DFT results

We ran r2SCAN+rVV10 on MgLaPt4Al2 [R-3m] and found that its unit-cell volume (hexagonal axes, 24 atoms) is 424.2 Å³.
When Fr3AlCl6 (francium aluminum chloride) [#167] is calculated with r2SCAN+rVV10, the unit cell volume (hexagonal axes, Z = 6) is 2203 Å³.
We ran BEEF-vdW on In2Te [P-3m1] and found that its unit-cell volume (3 atoms) is 106.6 Å³.
When YScIn2N4 (yttrium scandium indium nitride) [#119] is calculated with PET-OMat-S (machine-learned potential), the unit cell volume is 210.7 Å³, the number of formula units Z is 2 and the volume per atom is 13.17 Å³.
When BiF3 [P63/mmc] is calculated with PET-OMAD-S (machine-learned potential), the unit cell volume (Z = 2) is 102.4 Å³.
We ran r²SCAN on LiCo2O4 spinel and found that its cell volume is 497.3 Å³ and its number of formula units Z is 8.
We ran r²SCAN on GdRuAl4Ge2 (gadolinium ruthenium aluminum germanide) [#166] and found that its unit cell volume (hexagonal axes, Z = 3) is 461.3 Å³.
When Pd [#225] is calculated with PBEsol, the cell volume V (4 atoms) is 58.39 Å³ and the volume per atom is 14.60 Å³.